Simulation summary

Tl3Lu (Pm-3m, #221)
functional: r²SCAN
unit cell volume: 103.3 Å³
number of atoms in the cell: 4

Ni3IrY2 (R-3m, #166)
functional: r²SCAN
unit cell volume (hexagonal axes, Z = 3): 283.6 Å³

Ga2Sr2Se5 (Ima2, #46)
functional: r²SCAN
unit cell volume: 987.0 Å³
number of atoms in the cell: 36

orthorhombic Ni2Si
functional: PET-OMat-S (machine-learned potential)
unit cell volume: 131.4 Å³
number of atoms in the cell: 12
volume per atom: 10.95 Å³

CuHgSe2O6 (P2_1/c, #14)
functional: r2SCAN+D3
unit cell volume: 577.6 Å³
number of formula units Z: 4

Mg3Fe4V6O24 (P1)
functional: r2SCAN+U
unit cell volume: 464.4 Å³
number of atoms in the cell: 37

Cu3Pd (P6_3/mmc, #194)
functional: LAK
unit cell volume: 106.4 Å³
number of atoms in the cell: 8
volume per atom: 13.30 Å³

Ge2C (P3m1)
functional: PBEsol
unit cell volume: 179.1 Å³
number of atoms in the cell: 12
volume per atom: 14.92 Å³

Re2RuBa4O12 (R-3m, #166)
functional: r²SCAN
unit cell volume (hexagonal axes, Z = 3): 778.6 Å³
volume per atom: 13.66 Å³

SrYScTe4 (P2/m)
functional: PBEsol
unit cell volume: 241.9 Å³
number of atoms in the cell: 7

Al2PAs (Pm, #6)
functional: GFN1-xTB (tight binding)
unit cell volume: 257.3 Å³
number of formula units Z: 3
volume per atom: 21.44 Å³

Fe7Si (I4/mmm, #139)
functional: LDA
unit cell volume: 165.0 Å³
number of atoms in the cell: 16
volume per atom: 10.31 Å³

PdCo4Fe5 (P4/m, #83)
functional: EAM (force field)
unit cell volume (Z = 1): 116.8 Å³

Cu2ScSi2 (I4/mmm, #139)
functional: r2SCAN+rVV10
unit cell volume: 143.8 Å³
number of formula units Z: 2

BiFeSrBaO6 (F-43m, #216)
functional: MACE-MPA-0 (machine-learned potential)
remark: not the ground state
unit cell volume: 572.9 Å³
number of atoms in the cell: 40

AlInLi2Te4 (I-4, #82)
functional: HSE06+D3
unit cell volume (16 atoms): 469.9 Å³
volume per atom: 29.37 Å³